DFT results

bulk Janus 2H-molybdenum sulfide selenide (T/K = 300) was studied in r2SCAN+rVV10, where its median speed (heat carriers along the best direction) equals 2.7 km/s and its median lifetime (heat carriers along the best direction) equals 35 ps.
LiH2C5O4 (P-1) (at 300 K) was studied in r²SCAN, where its median speed (heat carriers along the worst direction) equals 1.2 km/s and its median lifetime (heat carriers along the worst direction) equals 4.4 ps.
AlCdF6Na (Pnma) (T/K = 300) was studied in r²SCAN, where its median speed (heat carriers along the best direction) equals 1.9 km/s and its median lifetime (heat carriers along the best direction) equals 2.3 ps.
Within r²SCAN, CaCl2H2Yb (P4mm) (T/K = 300) is found to have a median speed (heat carriers along the worst direction) of 1.6 km/s and a median lifetime (heat carriers along the worst direction) of 10 ps.
Within r2SCAN+rVV10, CoK2S2 (Ibam) (T/K = 300) is found to have a median speed (heat carriers along the worst direction) of 1.5 km/s and a median lifetime (heat carriers along the worst direction) of 6.3 ps.
Within r²SCAN, As2O6Sr (P-31m) (T/K = 300) is found to have a median speed (heat carriers along the best direction) of 2.8 km/s and a median lifetime (heat carriers along the best direction) of 9.3 ps.
Ga3InSe4 (P6_3mc) (T/K = 600) was studied in r2SCAN+rVV10, where its median speed (heat carriers along the best direction) equals 1.5 km/s and its median lifetime (heat carriers along the best direction) equals 17 ps.
Within r²SCAN, CaS4Tm2 (Pnma) (T/K = 300) is found to have a median speed (heat carriers along the best direction) of 1.7 km/s and a median lifetime (heat carriers along the best direction) of 9.2 ps.
MgV4O10 (Amm2) (at 300 K) was studied in r2SCAN+U, where its median speed (heat carriers along the best direction) equals 2.5 km/s and its median lifetime (heat carriers along the best direction) equals 1.4 ps.
bismuth(III) selenide (P2_1/m) (T/K = 300) was studied in r2SCAN+rVV10, where its median speed (heat carriers along the worst direction) equals 0.86 km/s and its median lifetime (heat carriers along the worst direction) equals 55 ps.
Within r2SCAN+rVV10, CsBeCrSe3 (Cmcm) (at 600 K) is found to have a median speed (heat carriers along the best direction) of 1.6 km/s and a median lifetime (heat carriers along the best direction) of 2.6 ps.
Within r²SCAN, O5SSn (C2/c) (T/K = 300) is found to have a median speed (heat carriers) of 2.4 km/s.
MgMnSi2O6 (C2/c) (at 300 K) was studied in r2SCAN+U, where its median speed (heat carriers along the best direction) equals 3.0 km/s and its median lifetime (heat carriers along the best direction) equals 2.4 ps.
Within r2SCAN+rVV10, BaCrCuTe3 (P2_1/m) (T/K = 600) is found to have a median speed (heat carriers along the best direction) of 1.3 km/s and a median lifetime (heat carriers along the best direction) of 4.8 ps.
Within r²SCAN, C3Ca3CoN3 (P6_3/m) (T/K = 300) is found to have a median speed (heat carriers) of 2.9 km/s.
AsGa3Se3 (Cm) (T/K = 600) was studied in r2SCAN+rVV10, where its median speed (heat carriers along the worst direction) equals 1.4 km/s and its median lifetime (heat carriers along the worst direction) equals 17 ps.